crystal  space group  functional  result
Mn3Si  I4/mmm  DFT-r2SCAN  Im ε_inter at ħω = 0.5 eV 34; Im ε_inter at ħω = 0.75 eV 25; Im ε_inter at ħω = 1 eV 23; Im ε_inter at ħω = 1.25 eV 23; Im ε_inter at ħω = 1.5 eV 25; Im ε_inter at ħω = 2 eV 23
Co2Pr5B6  R-3m  DFT-r2SCAN  Im ε_inter at ħω = 3 eV 20; Im ε_inter at ħω = 5 eV 7.0
Ga3Zn5Ca2  Ibam  DFT-r2SCAN  Im ε_inter at ħω = 0.5 eV 61; Im ε_inter at ħω = 0.75 eV 31; Im ε_inter at ħω = 1 eV 19; Im ε_inter at ħω = 1.25 eV 16; Im ε_inter at ħω = 1.5 eV 15; Im ε_inter at ħω = 2 eV 13
Nb12Ga3Si  Pmmm  DFT-r2SCAN  Im ε_inter at ħω = 0.5 eV 117; Im ε_inter at ħω = 0.75 eV 56; Im ε_inter at ħω = 1 eV 32; Im ε_inter at ħω = 1.25 eV 33; Im ε_inter at ħω = 1.5 eV 31; Im ε_inter at ħω = 2 eV 27
SrRhP  P213  DFT-r2SCAN  Im ε_inter at ħω = 3 eV 11; Im ε_inter at ħω = 5 eV 5.9
Ga2AuRhCa  P4/nmm  DFT-r2SCAN  Im ε_inter at ħω = 0.5 eV 80; Im ε_inter at ħω = 0.75 eV 54; Im ε_inter at ħω = 1 eV 45; Im ε_inter at ħω = 1.25 eV 23; Im ε_inter at ħω = 1.5 eV 17; Im ε_inter at ħω = 2 eV 14
LaPdAuGa2  P4/nmm  DFT-r2SCAN  Im ε_inter at ħω = 3 eV 7.6; Im ε_inter at ħω = 5 eV 6.4
Pt3NiSr2Ge4  P-4m2  DFT-r2SCAN  Im ε_inter at ħω = 0.5 eV 53; Im ε_inter at ħω = 0.75 eV 53; Im ε_inter at ħω = 1 eV 39; Im ε_inter at ħω = 1.25 eV 24; Im ε_inter at ħω = 1.5 eV 23; Im ε_inter at ħω = 2 eV 11
CaGeBi  Cmcm  r2SCAN+rVV10  Im ε_inter at ħω = 0.5 eV 62; Im ε_inter at ħω = 0.75 eV 52; Im ε_inter at ħω = 1 eV 48; Im ε_inter at ħω = 1.25 eV 30; Im ε_inter at ħω = 1.5 eV 25; Im ε_inter at ħω = 2 eV 13
ZnIn6Ga  Amm2  DFT-r2SCAN  Im ε_inter at ħω = 3 eV 4.5; Im ε_inter at ħω = 5 eV 0.98
SnPtRh  P63/mmc  DFT-r2SCAN  Im ε_inter at ħω = 0.5 eV 42; Im ε_inter at ħω = 0.75 eV 36; Im ε_inter at ħω = 1 eV 51; Im ε_inter at ħω = 1.25 eV 31; Im ε_inter at ħω = 1.5 eV 20; Im ε_inter at ħω = 2 eV 14
Ir5ScY4  P4/mmm  DFT-r2SCAN  Im ε_inter at ħω = 0.5 eV 83; Im ε_inter at ħω = 0.75 eV 71; Im ε_inter at ħω = 1 eV 43; Im ε_inter at ħω = 1.25 eV 28; Im ε_inter at ħω = 1.5 eV 18; Im ε_inter at ħω = 2 eV 9.4
AlGaZnZr  Pmmm  DFT-r2SCAN  Im ε_inter at ħω = 0.5 eV 5.6; Im ε_inter at ħω = 0.75 eV 11; Im ε_inter at ħω = 1 eV 12; Im ε_inter at ħω = 1.25 eV 12; Im ε_inter at ħω = 1.5 eV 13; Im ε_inter at ħω = 2 eV 19
Al2Ru  I4/mmm  DFT-r2SCAN  Im ε_inter at ħω = 0.5 eV 0.08; Im ε_inter at ħω = 0.75 eV 3.2; Im ε_inter at ħω = 1 eV 5.5; Im ε_inter at ħω = 1.25 eV 6.1; Im ε_inter at ħω = 1.5 eV 5.1; Im ε_inter at ħω = 2 eV 8.6
GaAgZr  P-62m  DFT-r2SCAN  Im ε_inter at ħω = 0.5 eV 46; Im ε_inter at ħω = 0.75 eV 35; Im ε_inter at ħω = 1 eV 31; Im ε_inter at ħω = 1.25 eV 30; Im ε_inter at ħω = 1.5 eV 28; Im ε_inter at ħω = 2 eV 23
RhMg2Ca6  Fm-3m  DFT-r2SCAN  Im ε_inter at ħω = 0.5 eV 81; Im ε_inter at ħω = 0.75 eV 52; Im ε_inter at ħω = 1 eV 20; Im ε_inter at ħω = 1.25 eV 14; Im ε_inter at ħω = 1.5 eV 8.3; Im ε_inter at ħω = 2 eV 4.8